First-principles data

MACE-MPA-0+D3(BJ) (machine-learned potential) run on YZnPO [C2/m] finished: unit cell volume = 262.3 Å³, number of formula units Z = 4
r2SCAN run on tetragonal YAlTa2O8 [I-4] finished: volume of the unit cell = 259.8 Å³, number of atoms in the cell = 24
r2SCAN run on MgGeO3 [C2/m] finished: unit-cell volume = 203.2 Å³, number of atoms in the cell = 20
GFN1-xTB (tight binding) run on trigonal ordered Ga0.875Al0.125N [P3m1] finished: conventional cell volume = 206.1 Å³, number of atoms in the cell = 16
r2SCAN+rVV10 run on orthorhombic ZnGeN2 [Pna21] finished: unit cell volume (Z = 4) = 180.3 Å³
r2SCAN run on monoclinic SrScCoRuAg [Pm] finished: unit cell volume (Z = 16) = 1711 Å³
PET-OMat-S (machine-learned potential) run on Nb2PtLi3 [Pmm2] (remark: doubtful: it relaxed to a cell whose proportions differ from the given one's by over 8%) finished: cell volume (Z = 1) = 97.57 Å³
PBE+D3(BJ) run on trigonal W3MoS3Se5 [P3m1] finished: unit-cell volume = 226.6 Å³, number of formula units Z = 1
r2SCAN run on trigonal InGaSb2 [P3m1] finished: unit cell volume = 127.2 Å³, number of formula units Z = 1
PBEsol run on tetragonal PbZnSe2 [P4/mmm] finished: unit-cell volume (Z = 1) = 94.83 Å³
PBE+D3 run on cubic BaClI [F-43m] finished: unit-cell volume = 491.1 Å³, number of atoms in the cell = 12, volume per atom = 40.93 Å³
optB88-vdW run on triclinic LuMoO4Cl [P-1] finished: volume of the unit cell (14 atoms) = 236.7 Å³